Ba3TiSn2O9 (P-3m1, #164), calculated at 600 K / DFT (r2SCAN) / median mean free path of heat carriers: 21 nm / thermal-conductivity-weighted median phonon group velocity: 3.3 km/s / median τph (heat carriers): 6.4 ps
La2ZnSe4 (P21/m, #11) / r2SCAN+rVV10 / E above hull: 85 meV atom⁻¹ / atomisation energy per atom: 4.83 eV/atom / volumetric mass density: 5.95 g cm⁻³; vs expt.: La2ZnSe4 (phase not stated): density = 5.68 g/cm³ (calculated (crystallographic) density)